Formula	Symmetry	Functional	Reuss lower bound on the bulk modulus at T = 300 K from GGA-PBEsol [GPa]	experiment
Zr₃B₄N	R-3m, rhombohedral	PBEsol, Reuss's bound at 300 K	245.1	-
CsLa₂CuTeS₃	Cmcm, orthorhombic	PBEsol, Reuss's bound at 300 K	38.3	-
TbTa₄C₅	R-3m, rhombohedral	PBEsol, Reuss's bound at 300 K	281	-
La₃Po₄	Cmmm, orthorhombic	PBEsol, Reuss's bound at 300 K	33.8	-
ScZr₅	P-62m, hexagonal	PBEsol, Reuss's bound at 300 K	89.5	-
ErTaO₄	P2/c, monoclinic	PBEsol, Reuss's bound at 300 K	147	-
PdAg5CdIn	P4/mmm	PBEsol, Reuss's bound at 300 K	108	-
Al4ZrN5	R3m	PBEsol, Reuss's bound at 300 K	199.5	-
NaLiS	P4/nmm, tetragonal	PBEsol, Reuss's bound at 300 K	33.2	-
Th₃Si₂	P4/mbm, tetragonal	PBEsol, Reuss's bound at 300 K	95	-
Pd₄Sn₇Bi	P-43m, cubic	PBEsol, Reuss's bound at 300 K	86	-
2H-SiC	P63mc	PBEsol, Reuss's bound at 300 K	216.6	SiC (phase not stated): bulk modulus = 220 GPa (approximate)
NdGaSb2	C2221	PBEsol, Reuss's bound at 300 K	63.4	-
YNiC	P4₂/mmc, tetragonal	PBEsol, Reuss's bound at 300 K	138.1	-
PbNbS₂	P6₃/mmc, hexagonal	PBEsol, Reuss's bound at 300 K	75.4	-
HgPb₅Bi₂	I4/mmm, tetragonal	PBEsol, Reuss's bound at 300 K	43.9	-
Nb₄WSnC₄	P-6m2, hexagonal	PBEsol, Reuss's bound at 300 K	241	-
Ni₃Si₆As₂P₇	Imm2, orthorhombic	PBEsol, Reuss's bound at 300 K	105.5	-
Dy2MgSi2	P4/mbm	PBEsol, Reuss's bound at 300 K	81	-
Hf3SiN	Cmcm	PBEsol, Reuss's bound at 300 K	181	-
YCuSi	P6₃/mmc, hexagonal	PBEsol, Reuss's bound at 300 K	94	-
Tm₂AgIn	P4/mmm, tetragonal	PBEsol, Reuss's bound at 300 K	71	-
Na₃W₄O₁₂	Im-3, cubic	PBEsol, Reuss's bound at 300 K	150.8	-
SrGd₂B₂N₄	Immm, orthorhombic	PBEsol, Reuss's bound at 300 K	129.9	-